1. tetragonal K2BaSnTe4 (I-42m): r2SCAN+rVV10 unit cell volume (16 atoms) 588.6 Å³
2. monoclinic Y5N4 (P2_1): DFT (r2SCAN) unit cell volume 1197 Å³, number of formula units Z 8, volume per atom 16.62 Å³
3. BaIrRhB2 (I-4m2): r2SCAN+SOC unit cell volume (10 atoms) 176.1 Å³
4. β-Si3N4 (P63/m): MACE-MPA-0+D3(BJ) (machine-learned potential) unit cell volume 145.7 Å³, number of formula units Z 2, volume per atom 10.41 Å³
5. rhombohedral RbK2Ag3Sb2 (R-3m): DFT (PBEsol) unit cell volume (hexagonal axes) 731.6 Å³, number of formula units Z 3
6. Ti5MoAl2C4 (P-3m1): DFT (PBEsol) unit cell volume (Z = 1) 148.5 Å³
7. trigonal NaAgTa2N4 (P-3m1): hybrid DFT (HSE06) unit cell volume 101.2 Å³, number of formula units Z 1
8. tetragonal ErTaO4 (I4_1/amd): DFT (r2SCAN) unit cell volume (Z = 4) 342.5 Å³